compound  space group  system  functional  remark  result
Sc6RuGe2  P-62m, hexagonal  -  DFT (r2SCAN)  -  mean Bader charge (Sc) 1.40 e; mean Bader charge (Ru) -3.66 e; mean Bader charge (Ge) -2.36 e
K2Pt  Fm-3m, cubic  -  hybrid DFT (HSE06)  -  lattice constant a 7.662 Å; density 4.035 g/cm³; mean distance to the nearest neighbour 3.318 Å; shortest distance between two atoms 3.318 Å
KInP2O7  P21/c  -  DFT (r2SCAN)  -  energy of formation -2.4 eV/atom
silicon diselenide  P2_1/c, monoclinic  point defect V(Si), Wyckoff position 4e (0.16, 0.15, 0.28), at the chemical potential limit most favorable to the defect  r²SCAN+rVV10 with HSE06 band edges  further charges may be stable  formation energy with Fermi level in mid gap 0.96 eV
Zr2Rh3Zn  P-3m1, trigonal  -  DFT (r2SCAN)  -  nearest neighbours (Zr–Rh) 2.62 Å; nearest neighbours (Rh–Zn) 2.68 Å
film of trinickel diselenide (01-12) (R32) on boron subphosphide (10-11) (R-3m)  -  -  r²SCAN+rVV10  this method failed a lab check: work of separation  work of separation 2.50 J/m²
Sr2Ga7Sn  P-4m2, tetragonal  -  DFT (r2SCAN)  -  states at the Fermi level 0.25 per eV per atom
Ta2NiPd6  Fmmm, orthorhombic  -  DFT (r2SCAN)  -  interband ε2 (3 eV) 19; interband ε2 (5 eV) 9.2
CsHgF4  C2/c, monoclinic  -  DFT (r2SCAN)  -  sizes of spin moments (with spin-orbit coupling, Hg) 0.33 μB; sizes of spin moments (with spin-orbit coupling, F) 0.16 μB
Zr3Fe2Zn3  P-62m  -  DFT (r2SCAN)  -  bulk modulus 107 GPa
La2MgPt3Al4  P-4m2, tetragonal  -  DFT (r2SCAN)  -  width of hyperbolic range 0.00 eV; mean interband ε2 from 800 to 2500 nm 37
Ga2AlP2Sb  Cm  -  DFT (LDA)  without LO-TO splitting  top optical phonon 433 cm-1